We ran SevenNet-0 (machine-learned potential) on Ti3Cu2 (I4/mmm) and found that its unit-cell volume (10 atoms) is 151.2 Å³.